When hexagonal potassium gallium carbide KGaC (space group P63/mmc) is calculated with HSEsol, the average volume per atom is 17.6 A^3/atom.
When tetragonal VAlAsO6 (space group P42nm) (absolute temperature 300 K) is calculated with r2SCAN+U, the lattice thermal conductivity along the a axis within a single 100 nm grain is 13 W/(m·K), the lattice thermal conductivity along the b axis within a single 100 nm grain is 13 W/(m·K) and the lattice thermal conductivity along the c axis within a single 100 nm grain is 14 W/(m·K).
When rhombohedral zinc iridium fluoride ZnIrF6 (space group R-3) is calculated with r2SCAN shifted to the HSE06 gap, the long-wavelength index of refraction is 1.71, the optical dielectric constant is 2.92, the n(589 nm) is 1.92, the optical anisotropy Δn in the long-wavelength limit is 0.044, the 589 nm birefringence is 0.307 and the threshold energy for direct absorption of 1 per micrometer is 2.12 eV.
When SrCuAgSn2 (space group I-4m2) is calculated with r2SCAN, the copper 3d occupation number per atom is 9.8, the band center ε_3d − EF of occupied Cu states is -2.88 eV, the silver 4d occupation number per atom is 9.8, the band center ε_4d − EF of occupied Ag states is -5.31 eV, the tin 5s occupation number per atom is 1.6 and the band center ε_5s − EF of occupied Sn states is -7.50 eV.
We ran r2SCAN on a random alloy of Cu2ZnSn0.5Ge0.5S4 (space group I-4) and found that its ΔEf is -0.57 eV atom⁻¹.
When monoclinic Sc6AsSe2S3 (space group C2/m) is calculated with r2SCAN, the Sc 3d PDOS at EF (states/eV/Sc atom) is 0.76, the As 4s PDOS at EF (states/eV/As atom) is 0.003, the As 4p PDOS at EF (states/eV/As atom) is 0.077, the Se 4p PDOS at EF (states/eV/Se atom) is 0.068 and the S 3p PDOS at EF (states/eV/S atom) is 0.038.
We ran r2SCAN on the (101) surface plane of monoclinic nickel germanide Ni5Ge3 (space group C2/c) (terminated by NiGe over Ni3Ge) and found that its mean in-plane tensile surface stress is 2.7 N/m.
We ran r2SCAN on monoclinic titanium vanadium sulfide TiVS4 (space group C2/m) and found that its magnetic Curie temperature is 330 K, its mean-field ordering temperature is 488 K, its Curie–Weiss temperature is 488 K and its magnon bandwidth is 372 meV.
When monoclinic Bi2PoTe2 (space group C2/m) is calculated with r2SCAN+rVV10, the computed smallest direct band-gap energy Eg,dir is 0.44 eV.
We ran r2SCAN on rhombohedral intermetallic Ni3Pt4 (space group R3) and found that its total DOS at the Fermi energy calculated with SOC is 0.99 per eV per atom and its binding energy per atom relative to free atoms (SOC included) is 4.97 eV atom⁻¹.
When tetragonal intermetallic FeNi3 (space group I4/mmm) is calculated with r2SCAN, the net spin moment is 1.27 μB/atom. Experiment gives Fe0.25Ni0.75 (Pm-3m) a saturation moment per atom of 1.22 μB (single crystal, 300 K, atomically ordered, volume magnetization).
When monoclinic barium zirconium sulfide Ba2ZrS4 (space group P21/m) is calculated with r2SCAN+rVV10 shifted to the HSE06 gap, the long-wavelength index of refraction is 2.23, the optical dielectric constant is 4.95, the n(589 nm) is 2.34, the optical anisotropy Δn in the long-wavelength limit is 0.042, the 589 nm birefringence is 0.044 and the Abbe no. is 14.
We ran r2SCAN + SOC on negative charge carriers (e⁻) in vacancy-ordered layered perovskite Bi2Cs3Br9 and found that its S at carrier concentration 1e+18 cm⁻³ and T = 600 K is -563 μV/K, its S at carrier concentration 1e+19 cm⁻³ and T = 600 K is -366 μV/K, its S at carrier concentration 1e+20 cm⁻³ and T = 600 K is -183 μV/K and its S at carrier concentration 1e+21 cm⁻³ and T = 600 K is -40 μV/K.
We ran SCAN on cubic intermetallic ZnLaYAl (space group F-43m) (remark: doubtful: it includes the strain energy of another functional's geometry) and found that its ΔEf is -0.40 eV atom⁻¹.
When triclinic C20H18O8 (space group P-1) is calculated with r2SCAN+rVV10, the hole eff. mass (13° from [1−10]) is 2.0 m_e, the hole eff. mass (25° from [11−1]) is 9.4 m_e and the effective mass of holes at 7° to the c-axis is 18 m_e.
We ran HSE06 on the (103) surface plane of orthorhombic bismuth indium sulfide BiInS3 (space group Pnma) (terminated by S over 3 S, from the bulk band edges) and found that its surface ionization potential is 6.89 eV.
We ran PBEsol on Si substituting for Pd in TiPdGe (space group P31m) (1 in 9) and found that its D(E) averaged from about 0.4 eV below to about 0.4 eV above EF is 0.676 states/eV per atom.
When cubic Sn2Ca6NH (space group Fm-3m) (absolute temperature 300 K) is calculated with r2SCAN, the 50% thermal conductivity accumulation frequency at 100 nm grain size is 68 cm^-1 and the 90% thermal conductivity accumulation frequency at 100 nm grain size is 181 cm^-1.
When triclinic GeSbF5 (space group P1) is calculated with r2SCAN and r2SCAN+rVV10 (remark: signs depend on the cell's orientation), the electro-optic coefficient r11 is 2.10 pm/V, the electro-optic coefficient r61 is -1.82 pm/V, the electro-optic coefficient r22 is -1.48 pm/V, the electro-optic coefficient r32 is 1.43 pm/V, the electro-optic coefficient r53 is -1.17 pm/V and the electro-optic coefficient r21 is 1.11 pm/V.
When the point defect V_Pt[0] in monoclinic intermetallic Pd6Pt3Sn (space group P21/m) (2e (0.95, 0.25, 0.6), Pt-rich environment) is calculated with r2SCAN (remark: ends as Sn on Pt's site beside a vacancy of Sn), the E_f is 0.13 eV.
We ran r2SCANh on monoclinic lead zinc sulfide Pb2ZnS3 (space group C2/m) and found that its computed band-gap energy is 1.25 eV.
We ran r2SCAN+rVV10 on tetragonal AlAgGeTe4 (space group I-4) (remark: without LO-TO splitting) and found that its top zone-centre optical mode is 315 cm^-1.
We ran PBEsol on tetragonal lead zinc selenide Pb3ZnSe4 (space group I-42m) and found that its average volume per atom is 34.1 A^3/atom.
We ran r2SCAN on rhombohedral ordered Hg0.2Zn0.8S0.6Se0.4 (space group R3m) and found that its hole effective mass (harmonic mean over directions) is 0.371 m_e.